tetragonal V2B (space group I4/mcm, No. 140)
functional: LDA
unit cell volume: 120.1 Å³
number of atoms in the cell: 12

tetragonal ZnCuScY (space group P4/nmm, No. 129)
functional: r²SCAN
unit cell volume: 157.0 Å³
number of atoms in the cell: 8

orthorhombic NbTiO4 (space group Cmmm, No. 65)
functional: r²SCAN
unit cell volume: 133.3 Å³
number of atoms in the cell: 12
volume per atom: 11.11 Å³

Ta6CN5 (space group Amm2)
functional: PBEsol
unit cell volume (24 atoms): 272.5 Å³

tetragonal Ga2SbBi (space group I-42d, No. 122)
functional: PBEsol
unit cell volume: 481.1 Å³
number of atoms in the cell: 16
volume per atom: 30.07 Å³

tetragonal IrTa (space group I41/amd, No. 141)
functional: r²SCAN
unit cell volume: 127.4 Å³
number of atoms in the cell: 8
volume per atom: 15.92 Å³

Mg5PbSSe5 (space group R3)
functional: r²SCAN
unit cell volume (hexagonal axes): 980.6 Å³
number of atoms in the cell: 36

NbRuIrCu (space group Pmmm)
functional: PET-MAD-S 1.6 (machine-learned potential)
unit cell volume (Z = 1): 57.25 Å³

rhombohedral AlGaIn2As4 (space group R3m, No. 160)
functional: HSE06
unit cell volume (hexagonal axes, 24 atoms): 615.5 Å³
volume per atom: 25.65 Å³

orthorhombic Cu3AsS2Se2 (space group Fmm2, No. 42)
functional: r²SCAN
unit cell volume (32 atoms): 630.4 Å³

rhombohedral ZnO (space group R3m, No. 160)
functional: r²SCAN
unit cell volume (hexagonal axes, 18 atoms): 213.9 Å³

orthorhombic Ni4FeP (space group Pmn21, No. 31)
functional: r²SCAN
unit cell volume: 129.6 Å³
number of atoms in the cell: 12

hexagonal AgH (space group P63mc, No. 186)
functional: LDA
unit cell volume (Z = 2): 42.05 Å³

hexagonal CuSc2Ge3 (space group P-6m2, No. 187)
functional: PET-OMAD-S (machine-learned potential)
unit cell volume: 101.3 Å³
number of formula units Z: 1

YRhGa (space group Pnma)
functional: r²SCAN
unit cell volume (12 atoms): 226.0 Å³
volume per atom: 18.83 Å³

Ti2Ge2O5 (space group Pmm2)
functional: r²SCAN+U
unit cell volume (Z = 8): 939.6 Å³

monoclinic NpMn2Tl3Se6 (space group C2/m, No. 12)
functional: r²SCAN+rVV10
unit cell volume (Z = 2): 615.6 Å³
volume per atom: 25.65 Å³

rhombohedral Cd2HgBr4Cl2 (space group R-3m, No. 166)
functional: r²SCAN+rVV10
unit cell volume (hexagonal axes, Z = 3): 744.1 Å³

IrSnTe4 (space group P-1)
functional: PBEsol
unit cell volume (6 atoms): 162.9 Å³

tetragonal Sn2TlBr5 (space group I4/mcm, No. 140)
functional: r²SCAN+rVV10
unit cell volume: 979.5 Å³
number of formula units Z: 4
volume per atom: 30.61 Å³

Ag2NaIrH6 (space group Fm-3m)
functional: r²SCAN
unit cell volume: 396.1 Å³
number of formula units Z: 4
volume per atom: 9.903 Å³

tetragonal Fe2AsCl (space group P4mm, No. 99)
functional: rev-vdW-DF2
unit cell volume: 70.99 Å³
number of atoms in the cell: 4

orthorhombic WMo7Ta (space group Imm2, No. 44)
functional: r²SCAN
unit cell volume: 287.0 Å³
number of formula units Z: 2

tetragonal RuSrGe (space group P4/nmm, No. 129)
functional: r²SCAN+rVV10
unit cell volume: 136.5 Å³
number of atoms in the cell: 6